Calculated properties

revPBE+D3(BJ) predicts that akimotoite (MgSiO3) (remark: doubtful: the cell isn't fully relaxed) has a volume of the unit cell (hexagonal axes, Z = 6) of 265.6 Å³ and a volume per atom of 8.854 Å³.
DFT (PBEsol) gives GeO2 [P6_3/mmc, hexagonal] a volume of the unit cell (Z = 4) of 250.0 Å³.
DFT (PBEsol) predicts that Ga7N3Sb2As2 [P1] has a volume of the unit cell of 253.9 Å³ and a number of formula units Z of 1.
DFT (PBEsol) predicts that LiN3 [R-3m, rhombohedral] has a volume of the unit cell (hexagonal axes, 12 atoms) of 130.2 Å³ and a volume per atom of 10.85 Å³.
r²SCAN+U predicts that Mn5(HPO4)2(PO4)2·4H2O [C2/c, monoclinic] has a volume of the unit cell of 1516 Å³ and a number of atoms in the cell of 156.
MACE-MPA-0 (machine-learned potential) predicts that cubic PbTiO3 [Pm-3m, cubic] has a volume of the unit cell of 62.80 Å³, a number of formula units Z of 1 and a volume per atom of 12.56 Å³.
r²SCAN+rVV10 gives Ir3OsSb3Te2S3 [P2_1, monoclinic] a volume of the unit cell of 468.2 Å³ and a number of atoms in the cell of 24.
PET-OMAD-S (machine-learned potential) gives BeHgGe2As4 [P1, triclinic] a volume of the unit cell (16 atoms) of 354.5 Å³.
r2SCAN meta-GGA predicts that C15 YAl2 has a volume of the unit cell (24 atoms) of 484.6 Å³ and a volume per atom of 20.19 Å³.
TM predicts that Hf4ZrRh [P4/mmm, tetragonal] has a volume of the unit cell (6 atoms) of 122.0 Å³ and a volume per atom of 20.33 Å³.
optB86b-vdW gives LaRu2GeP [I4mm] a volume of the unit cell of 177.3 Å³, a number of atoms in the cell of 10 and a volume per atom of 17.73 Å³.
HSE06 hybrid DFT predicts that Nb3W2Mo3 [Immm] has a volume of the unit cell (16 atoms) of 260.5 Å³.
DFT (PBEsol) predicts that Cr2Pt2AgAu3 [Fmmm, orthorhombic] has a volume of the unit cell of 500.9 Å³ and a number of formula units Z of 4.
r2SCAN meta-GGA predicts that Hf3Cu4 [I4/mmm, tetragonal] has a volume of the unit cell (Z = 2) of 222.7 Å³.
r2SCAN meta-GGA gives Be2CuInTe4 [I-42m, tetragonal] a volume of the unit cell of 422.0 Å³ and a number of atoms in the cell of 16.
r2SCAN meta-GGA gives IrGe [Pnma, orthorhombic] a volume of the unit cell of 125.0 Å³ and a number of atoms in the cell of 8.
DFT (PBE) predicts that NaZnAs [P4/nmm, tetragonal] has a volume of the unit cell (Z = 2) of 125.3 Å³.
PET-MAD-S 1.6 (machine-learned potential) predicts that NbAgIrCu [Pmmm, orthorhombic] has a volume of the unit cell of 61.74 Å³, a number of atoms in the cell of 4 and a volume per atom of 15.44 Å³.
PBEsol0 predicts that Mg2GeO4 [P-3m1, trigonal] has a volume of the unit cell (Z = 2) of 150.6 Å³.
PET-MAD-S 1.6 (machine-learned potential) predicts that RbGaP [C2/m] has a volume of the unit cell (Z = 4) of 305.9 Å³.
r²SCAN+U gives Cs4KBaNi6O12 [P-1, triclinic] a volume of the unit cell (48 atoms) of 829.0 Å³.
HSE06 hybrid DFT gives ErWO4 [Cmmm, orthorhombic] a volume of the unit cell (Z = 2) of 154.2 Å³.
DFT-LDA gives Sr4CdHgAs4 [Cm] a volume of the unit cell of 541.6 Å³ and a number of formula units Z of 2.
r²SCAN+rVV10 gives Fr2SrCdAt6 [P21/c] a volume of the unit cell (Z = 2) of 979.6 Å³.
r2SCAN meta-GGA gives Sc4HfN5 [I4/mmm, tetragonal] a volume of the unit cell (Z = 2) of 227.8 Å³ and a volume per atom of 11.39 Å³.
PET-OMat-S (machine-learned potential) gives Co3NiSi8 [Pm-3m, cubic] a volume of the unit cell (12 atoms) of 154.1 Å³ and a volume per atom of 12.84 Å³.
r²SCAN+D3 predicts that K2AgVS4 [Fddd, orthorhombic] has a volume of the unit cell (64 atoms) of 1613 Å³ and a volume per atom of 25.21 Å³.
LDA+U gives Mg3Mn2HgS6 [P3m1, trigonal] (remark: not the ground state) a volume of the unit cell of 268.4 Å³ and a number of atoms in the cell of 12.
EAM (force field) gives MoW3 [Fm-3m, cubic] a volume of the unit cell (16 atoms) of 254.3 Å³.
EAM (force field) gives MoPt2 [Fd-3m, cubic] a volume of the unit cell (24 atoms) of 379.8 Å³ and a volume per atom of 15.82 Å³.
r2SCAN meta-GGA predicts that AcIO4 [P2_1/c, monoclinic] has a volume of the unit cell of 374.4 Å³ and a number of formula units Z of 4.
r2SCAN meta-GGA gives AuRhO2 [P6_3/mmc, hexagonal] a volume of the unit cell (8 atoms) of 101.6 Å³ and a volume per atom of 12.70 Å³.